Computed values

With r2SCAN+rVV10, we obtain for a Ti₂AlC(0001) [P6₃/mmc]/ZnGa₂O₄(111) [Fd3̄m] stack a d_min (film–substrate) of 2.06 Å and an interface dipole Δ of 2.84 eV. With r2SCAN, we obtain for KFe2S3 in Cmcm (at 300 K) an a-axis lattice thermal conductivity of 0.44 W/m·K, a κ_L along b of 0.30 W/m·K and a lattice thermal conductivity along the c axis of 2.6 W/m·K.